According to r2SCAN+U, Pa<sub>2</sub>NpO<sub>6</sub> (space group #164) has an average net Bader charge per Pa atom of 2.83 e, an average net Bader charge per Np atom of 2.22 e and an average net Bader charge per O atom of -1.31 e. At the r2SCAN level, YAuGa (space group #44) shows an average net Bader charge per Y atom of 1.76 e, an average net Bader charge per Au atom of -1.48 e and an average net Bader charge per Ga atom of -0.28 e. According to r2SCAN, Ba<sub>5</sub>Al<sub>2</sub>Si<sub>7</sub> (space group #12) has an average net Bader charge per Ba atom of 1.20 e, an average net Bader charge per Al atom of 1.29 e and an average net Bader charge per Si atom of -1.23 e. At the r2SCAN level, Ti2Co3Si2 (space group R3m) shows an average net Bader charge per Ti atom of 1.42 e, an average net Bader charge per Co atom of -0.77 e and an average net Bader charge per Si atom of -0.28 e. At the r2SCAN level, PdSe2S2 (space group P-1) shows an average net Bader charge per Pd atom of 0.35 e, an average net Bader charge per Se atom of -0.03 e and an average net Bader charge per S atom of -0.14 e. At the r2SCAN+U level, Sr<sub>2</sub>CrO<sub>4</sub>Cl (space group #57) shows an average net Bader charge per Sr atom of 1.66 e, an average net Bader charge per Cr atom of 2.07 e, an average net Bader charge per Cl atom of -0.82 e and an average net Bader charge per O atom of -1.14 e. According to r2SCAN, NpB<sub>12</sub> (space group #225) has an average net Bader charge per Np atom of 1.76 e and an average net Bader charge per B atom of -0.15 e. At the r2SCAN+rVV10 level, La<sub>4</sub>NSe<sub>2</sub>S (space group #10) shows an average net Bader charge per La atom of 1.57 e, an average net Bader charge per N atom of -1.89 e, an average net Bader charge per Se atom of -1.41 e and an average net Bader charge per S atom of -1.56 e.